- aluminum silicide (Al₂Si) in #194: r²SCAN, from the Fermi surface mean plasma frequency 10.16 eV
- Li-Rh-Al compound Li₃RhAl₄ in #139: r²SCAN, from the Fermi surface mean plasma frequency 5.20 eV
- LiHfS2 in R3m: r²SCAN, from the Fermi surface mean plasma frequency 4.28 eV
- ReSi (rhenium monosilicide) in #198: r²SCAN, from the Fermi surface mean plasma frequency 3.66 eV